First-principles data

crystal  space group  theory  result
orthorhombic BaFe(PO4)(OH)  #19  r²SCAN+U  max. atomic-sphere spin moment ms 3.36 μB; energy by which the best altermagnetic configuration is favored over the best non-altermagnetic one -0.3 meV per magnetic atom
orthorhombic Cr2CoRh  #47  r²SCAN  max. atomic-sphere spin moment ms 2.75 μB